First-principles data

When Sr on Ag's site in Ag2GaAlO4 in P-3m1 is calculated with r²SCAN with HSE06 band edges, the transition level above valence band (+1/0) is 2.37 eV and the transition level below conduction band (+1/0) is 0.06 eV. When interstitial Nb in NbOF3 in Cmcm is calculated with r²SCAN+rVV10 with HSE06 band edges (remark: further charges may be stable), the transition level above valence band (+5/+4) is 3.10 eV. When F on Te's site in Cu2HgGeTe2Se2 in C2 is calculated with r²SCAN+rVV10 with HSE06 band edges, the transition level above valence band (+1/0) is 0.42 eV and the transition level below conduction band (+1/0) is 0.00 eV. When Sn(Sb) in KSb in P2₁/c, #14 (atomic position 4e: 0.32, 0.17, 0.62) is calculated with HSE, the transition level above valence band (0/-1) is 0.80 eV and the transition level below conduction band (0/-1) is 0.43 eV. We ran r²SCAN with HSE06 band edges on Cu(Mg) in LiMg₂RuH₇ in P6₃/mmc, #194 (remark: further charges may be stable) and found that its transition level above valence band (+3/+1) is 1.15 eV, its transition level below conduction band (+3/+1) is 3.40 eV, its transition level above valence band (+1/-1) is 2.52 eV and its transition level below conduction band (+1/-1) is 2.02 eV. When Li(Ca) in CaB₂C₂ in I4/mcm, #140 is calculated with DD-RSH-CAM, the transition level above valence band (0/-1) is 0.02 eV and the transition level below conduction band (0/-1) is 0.92 eV. When P(S) in CoAsS (cobalt arsenic sulfide) in Pmn2₁, #31 is calculated with r²SCAN with HSE06 band edges, the transition level above valence band (0/-1) is 0.01 eV and the transition level below conduction band (0/-1) is 0.80 eV. When Li(Zn) in ordered Cd₀.₁₂₅Zn₀.₈₇₅Se in F4̄3m, #216 (Wyckoff site 4b, x = 0.5, y = 0.5, z = 0.5) is calculated with HSE, the transition level above valence band (0/-1) is 0.12 eV and the transition level below conduction band (0/-1) is 2.09 eV.